Calculated properties

1. Be in P6_3/mmc, hexagonal, +2.4% uniaxial strain along [0001]: GGA-PBEsol ρ_ph(300 K) along c 5.112 μΩ cm, electron mean free path at room temperature 61.01 nm; vs expt.: unstrained Be (P63/mmc): resistivity = 4.31 μΩ cm (single crystal, along c, 293 K, 99.99 wt% pure)